Calculated properties

Within r2SCAN, static, by perturbation theory, CdLiCsSe2 in I-4m2 is found to have a max. static d_eff (all polarizations parallel) of 5.38 pm/V and a powder-averaged static SHG coefficient of 3.94 pm/V.
Al2Si2O5(OH)4 in P1 was studied in r2SCAN, static, by perturbation theory, where its max. static d_eff (all polarizations parallel) equals 0.89 pm/V and its powder-averaged static SHG coefficient equals 0.39 pm/V.